First-principles data

| Formula | Space group | Functional | Plasma frequency [eV] | Root-mean-square Fermi velocity [×10⁵ m/s] | Interconnect figure of merit ρλ [×10⁻¹⁶ Ω m²] | Lowest plasma frequency ω_p [eV] | ω_p,max [eV] | Resistivity × MFP along the best axis [×10⁻¹⁶ Ω m²] |
|---|---|---|---|---|---|---|---|---|
| Cu₁₅Pd₂Y₂ | R3̄m, #166 | r²SCAN | 4.35 | 5.54 | 15.3 | 4.15 | 4.73 | 13.6 |
| PTe₂Ti₂ | R3̄m, #166 | r2SCAN+rVV10 | 3.23 | 4.81 | 23.2 | 1.62 | 3.78 | 16.9 |